When cubic ordered Hf<sub>0.25</sub>Zr<sub>0.75</sub>C [Pm-3m] is calculated with GGA-PBEsol, the cell volume is 100.9 Å³ and the number of atoms in the cell is 8.

We ran SevenNet-0 (machine-learned potential) on rhombohedral PbSiF<sub>6</sub> [R-3] and found that its cell volume (hexagonal axes) is 376.0 Å³ and its number of formula units Z is 3.

When LaBiCu2O2Te2 [P4mm] is calculated with HSE06, the cell volume is 160.4 Å³ and the number of formula units Z is 1.

We ran GFN1-xTB (tight binding) on HfSi5C6 [P3m1] and found that its cell volume (12 atoms) is 145.2 Å³.

When TaTi3Mo4 [Pmmm] is calculated with PET-OMat-S (machine-learned potential), the cell volume (8 atoms) is 128.6 Å³.

When orthorhombic MoWS<sub>4</sub> [Pmma] is calculated with rev-vdW-DF2, the cell volume is 215.5 Å³ and the number of formula units Z is 2.

When monoclinic MoWO<sub>6</sub> [P2<sub>1</sub>] is calculated with GGA-PBEsol, the cell volume is 220.8 Å³ and the number of formula units Z is 2.

We ran r2SCAN+U+rVV10 on monoclinic ZrCuO<sub>3</sub> [P2<sub>1</sub>/c] and found that its cell volume (Z = 4) is 219.0 Å³.